Simulation summary

Sr4TeSe3 [Pmmm] by PBEsol (remark: doubtful) -> effective mass of electrons 0.36 m₀
Sr2CuAgAs2 [P-6m2] by r2SCAN -> effective mass of electrons 0.06 m₀
Rb2KAu3Bi2 [No. 166] by r2SCAN+rVV10 -> effective mass of electrons 0.27 m₀
Hf2HgI2Br2 [No. 12] by LDA -> effective mass of electrons 0.37 m₀
CsCe(SeO4)2 [No. 147] by r2SCAN -> effective mass of electrons 16.00 m₀
K2GeS6O21 [No. 147] by r2SCAN -> effective mass of electrons 2.90 m₀
Ca4Bi2O9 [No. 14] by r2SCAN -> effective mass of electrons 0.90 m₀
K4V2O5Se2 [No. 12] by r2SCAN -> effective mass of electrons 2.30 m₀
Gd3ScO6 [No. 36] by r2SCAN -> effective mass of electrons 4.30 m₀
BeCdHgTe3 [P3m1] by PBEsol -> effective mass of electrons 0.05 m₀
MgZn7S8 [No. 156] by r2SCAN -> effective mass of electrons 0.21 m₀
Be2Ge2PAs3 [No. 5] by SCAN+rVV10 -> effective mass of electrons 0.32 m₀
PbInSeI [R3m] by r2SCAN+rVV10 -> effective mass of electrons 0.41 m₀
Ba2CPNIBr [No. 8], 1 + 1 superlattice by r2SCAN -> effective mass of electrons 1.09 m₀
Ca2ScBiSn2O9 [No. 65] by OFR2 -> effective mass of electrons 0.60 m₀
BaMg2Sb2O8 [No. 148] by r2SCAN -> effective mass of electrons 0.42 m₀
MgGeN2 [No. 166] by EV93 -> effective mass of electrons 0.41 m₀
BaSe2S [P-421m] by PBEsol+D3 -> effective mass of electrons 0.38 m₀
Li2Al2SeS3 [No. 38], P1 order with 50% unlike pairs by BLYP -> effective mass of electrons 0.30 m₀
InGa2SbAs2 [No. 8] by HSE06 -> effective mass of electrons 0.04 m₀
KCuPO4 [No. 4] by r2SCAN -> effective mass of electrons 33.00 m₀
Lu2SSe2 [Immm] by LDA -> effective mass of electrons 0.30 m₀
C6HCl2N3O6 [C2], at 1.5 GPa by LMBJ -> effective mass of electrons 2.76 m₀
Rb2K2BeAsP [No. 160] by TM -> effective mass of electrons 0.29 m₀